First-principles data

## Au2 Ba8 Cu1 [C2/m]
r2SCAN results
unit cell volume: 1147 Å³
number of formula units Z: 2

## O8 Si2 Sn1 Zr1 [Pm]
SevenNet-l3i5 (machine-learned potential) results
volume of the unit cell: 211.1 Å³
number of formula units Z: 1

## C1 Sn2 [I-4m2]
HSE06 results
unit cell volume: 259.4 Å³
number of atoms in the cell: 12
volume per atom: 21.62 Å³

## La3 N1 Sn1 [Imm2]
BLYP results
remark: doubtful: it relaxed to a cell whose proportions differ from the given one's by over 8%
conventional cell volume (10 atoms): 306.8 Å³

## Ge1 Si7 Ti2 W2 [P4mm]
r2SCAN results
conventional cell volume: 166.7 Å³
number of formula units Z: 1
volume per atom: 13.89 Å³

## Fe1 S5 Ta2 [Cmcm]
r2SCAN+rVV10 results
volume of the conventional unit cell: 632.3 Å³
number of atoms in the cell: 32

## Cu1 Gd1 O1 Se1 [P4/nmm]
PBE results
unit cell volume (8 atoms): 136.1 Å³

## As1 In2 Y5 [I4/mcm]
r2SCAN results
cell volume V (Z = 4): 870.4 Å³
volume per atom: 27.20 Å³

## rhombohedral BiAlO3 [R3c]
PBEsol results
unit cell volume (hexagonal axes): 330.3 Å³
number of formula units Z: 6
volume per atom: 11.01 Å³

## Ac2 In1 Mn1 O6 [C2/m]
r2SCAN+U results
unit cell volume (Z = 2): 276.0 Å³

## Al1 Se1 [R3m]
HSE06 results
unit cell volume (hexagonal axes): 336.4 Å³
number of atoms in the cell: 12

## Cu1 Ti2 [I4/mmm]
r2SCAN results
volume of the conventional unit cell: 91.48 Å³
number of formula units Z: 2

## WCo [P-6m2]
LDA results
unit-cell volume (Z = 1): 25.51 Å³

## Pt1 Si2 Zr2 [Immm]
PBEsol results
cell volume: 166.1 Å³
number of formula units Z: 2

## Au2 F8 Sr1 [P4/nnc]
r2SCAN+rVV10 results
cell volume V: 325.2 Å³
number of atoms in the cell: 22

## BiP2O6F [P-1]
r2SCAN+rVV10 results
unit-cell volume: 619.6 Å³
number of atoms in the cell: 40

## Hf1 O8 Ti2 W1 [Pmm2]
PBEsol results
unit cell volume: 207.7 Å³
number of formula units Z: 1
volume per atom: 17.31 Å³

## Ba1 C2 Mg1 N4 [P2/m]
r2SCAN results
unit cell volume: 118.3 Å³
number of atoms in the cell: 8

## Al1 Mo1 W6 [R-3m]
PBEsol results
volume of the unit cell (hexagonal axes, Z = 3): 371.7 Å³

## Ag1 Nb4 Pd1 [Cmmm]
MACE-MPA-0 (machine-learned potential) results
conventional cell volume: 209.5 Å³
number of formula units Z: 2

## C2 Ge1 Ta1 [P6_3mc]
r2SCAN results
cell volume V (8 atoms): 106.0 Å³

## akimotoite (MgSiO3) [R-3]
optB86b-vdW results
volume of the unit cell (hexagonal axes): 267.6 Å³
number of formula units Z: 6

## Lu2Cu2SrPbSe6 [Amm2]
PBEsol results
volume of the conventional unit cell: 544.9 Å³
number of formula units Z: 2

## Al1 B1 N4 Sc2 [Cm]
PBE results
conventional cell volume: 182.5 Å³
number of formula units Z: 2
volume per atom: 11.40 Å³

## Be1 K1 P1 [P-6m2]
PET-MAD-S 1.6+D3(BJ) (machine-learned potential) results
unit-cell volume: 60.82 Å³
number of formula units Z: 1

## O4 Ta1 Ti1 [Cmm2]
r2SCAN+U results
unit cell volume: 411.1 Å³
number of atoms in the cell: 36
volume per atom: 11.42 Å³

## brownmillerite Ca2Fe2O5
r2SCAN+U results
unit cell volume: 447.8 Å³
number of formula units Z: 4
volume per atom: 12.44 Å³

## ZrTiTa2Mo6 [Amm2]
PET-OMat-S (machine-learned potential) results
cell volume V (20 atoms): 336.5 Å³

## Hf1 Mo2 Pt2 Ti3 [I4mm]
HSE06 results
unit cell volume (16 atoms): 258.8 Å³

## corundum-type Mg4Ta2O9 [P-3c1]
BLYP results
cell volume V: 339.6 Å³
number of formula units Z: 2
volume per atom: 11.32 Å³

## alpha-KLuW2O8
r2SCAN results
cell volume: 616.8 Å³
number of formula units Z: 4
volume per atom: 12.85 Å³

## Ba2 O6 Se1 Sr1 [Fm-3m]
r2SCAN results
volume of the conventional unit cell (Z = 4): 590.0 Å³